Computed values

1. CuAu2AsS4 (I-42m), at the lattice parameters of CuAu2AsSe4: HSE06 lowest q = 0 optical phonon frequency ν_opt (minus sign if imaginary) -77.19 cm⁻¹
2. amorphous C95Si5 at 3.284 g/cm³: r2SCAN+rVV10 (remark: a learned potential made the glass; this method failed its lab check; its conductivities tend to be low) Allen–Feldman thermal conductivity κAF at T = 100 K 0.427 W/mK, Allen–Feldman thermal conductivity κAF at T = 150 K 0.851 W/mK, Allen–Feldman thermal conductivity κAF at T = 200 K 1.30 W/mK, Allen–Feldman thermal conductivity κAF at T = 250 K 1.73 W/mK, Allen–Feldman thermal conductivity κAF at T = 400 K 2.68 W/mK, Allen–Feldman thermal conductivity κAF at T = 500 K 3.07 W/mK
3. BaRh2B2 (I4/mmm): r2SCAN G 54.4 GPa, Young's modulus of elasticity 138 GPa, Poisson's ratio 0.27, crystallographic density Dx 6.93 g cm⁻³, bulk modulus B 90.9 GPa, universal elastic anisotropy index 2.5
4. intermetallic ScZrRuCu (F-43m): PBEsol (remark: doubtful) ⟨vF⟩ 4.093 10⁵ m/s
5. yttrium scandium gallium nitride YSc2GaN4 (P1), 50% unlike-species pairs, P1 ordering: r2SCAN configurational energy relative to the ordered Cm structure containing 54% unlike pairs 11.61 meV atom⁻¹
6. ordered NbW0.5Mo0.5 (P4mm): PBEsol lowest q = 0 optical phonon frequency ν_opt (minus sign if imaginary) 132.2 cm⁻¹, ab-plane electron-phonon resistivity at 300 K 4.337 micro-ohm cm, 300 K lattice-scattering resistivity along c 4.814 micro-ohm cm, electron-phonon coupling strength λ 0.261, electronic MFP λe (T = 300 K) 16.27 nm
7. silver vanadium telluride Ag3VTe4 (P-43m): AM05 (remark: without LO-TO splitting) ω_max(Γ) 258 cm⁻¹
8. non-crystalline Se63Sb23Ge9In5: r2SCAN+rVV10 (remark: a learned potential made the glass) harmonic specific heat at 100 K 0.203 J/(g K), harmonic specific heat at 150 K 0.237 J/(g K), harmonic specific heat at 200 K 0.252 J/(g K), harmonic specific heat at 250 K 0.261 J/(g K), harmonic specific heat at 300 K 0.265 J/(g K), harmonic specific heat at 400 K 0.270 J/(g K)
9. β-Al1.5In0.25Ga0.25O3/β-(AlxGa1−x)2O3 (x = 0.25), coherently strained to (−201)-oriented β-Al0.5Ga1.5O3: a dielectric-dependent hybrid + spin-orbit coupling conduction-band offset (β-Al0.5Ga1.5O3 minus β-Al1.5In0.25Ga0.25O3) -0.672 eV, calculated bandgap of β-Al1.5In0.25Ga0.25O3 6.337 eV, calculated bandgap of β-Al0.5Ga1.5O3 5.554 eV
10. yttrium platinum silicide Y2Pt3Si5 (Ibam): r2SCAN average volume of yttrium atoms by Bader partitioning 14.8 Å3, average volume of platinum atoms by Bader partitioning 24.1 Å3, average volume of silicon atoms by Bader partitioning 13.6 Å3
11. intermetallic ScTiCu4Al2 (P4/mmm): r2SCAN average net Bader charge per Sc atom 1.49 e, average net Bader charge per Ti atom 1.35 e, average net Bader charge per Cu atom -1.24 e, average net Bader charge per Al atom 1.06 e
12. lanthanum chromium oxide LaCrO4 (I4_1/a), spin-polarized, FM: PBEsol+SOC DOS within ~0.4 eV of EF 0.393 states/eV per atom, highest spin moment of any atom 0.903 Bohr magnetons, highest atom-resolved orbital moment mL in absolute value 0.009 Bohr magnetons
13. C10H10N4O6 (Fdd2): HSE06 calculated minimum direct band gap 3.43 eV, calculated band-gap energy (incl. SOC) 3.39 eV
14. mercury zinc sulfide HgZn2S3 (Fdd2), neutral vacancy on the S sublattice (V_S), 16b position, fractional coordinates (0.02, 0.42, 0.62), sulfur-rich conditions: r2SCAN formation energy of the unrelaxed defect 3.44 eV, change in total magnetic moment 0.0 Bohr magnetons
15. Pt4TiSSe9 (P3m1): SG4 (remark: doubtful: it includes the strain energy of another functional's geometry) E_f -0.5 eV/atom
16. Ti4CoNiAs2 (Pm): r2SCAN ωp 2.36 eV, root mean square (RMS) electron velocity on the Fermi surface 2.32 ×10⁵ m/s, product of electrical resistivity ρ and carrier mean free path λ 22.5 ×10⁻¹⁶ Ω m², lowest free-carrier plasma energy 2.02 eV, largest principal plasma frequency 2.60 eV, ρλ along the most favorable axis 18.8 ×10⁻¹⁶ Ω m²
17. intermetallic Mg3Ti4Al (P4/mmm): MACE-MPA-0 (machine-learned potential) (remark: doubtful: it relaxed to a cell whose proportions differ from the given one's by over 8%) E_f 0.1 eV/atom
18. lithium silver copper bromide LiAgCuBr4 (Imma): r2SCAN+rVV10 E_f -0.8 eV/atom
19. C11H12N4O (P-1): HSE06 calculated minimum direct band gap 4.16 eV, calculated band-gap energy (incl. SOC) 4.10 eV
20. zinc tantalum oxide ZnTa2O6 (Pbcn), Ta-on-Zn antisite defect (Ta_Zn), at the defect's most favorable μ limit: r2SCAN with HSE06 band edges (remark: further charges may be stable) formation energy (EF = Eg/2) -3.61 eV
21. orthorhombic InBr(010)/orthorhombic Ba2ZnSb2(010) heterostructure: r2SCAN+rVV10 with HSE06 band edges valence-band offset (InBr minus Ba2ZnSb2) -0.68 eV, conduction-band offset (InBr minus Ba2ZnSb2) 0.01 eV
22. rhombohedral Al4C3(0001)/trigonal SrMg2Bi2(0001) heterostructure: r2SCAN+rVV10 with HSE06 band edges valence-band offset (Al4C3 minus SrMg2Bi2) -1.07 eV, conduction-band offset (Al4C3 minus SrMg2Bi2) 0.51 eV
23. La5NiGe3 (P63/mcm): r2SCAN average volume of lanthanum atoms by Bader partitioning 24.9 Å3, average volume of nickel atoms by Bader partitioning 22.8 Å3, average volume of germanium atoms by Bader partitioning 35.6 Å3
24. C5H4N2O3Te2 (P-1): rVV10 (remark: doubtful: the cell isn't fully relaxed) lowest q = 0 optical phonon frequency ν_opt (minus sign if imaginary) 37.78 cm⁻¹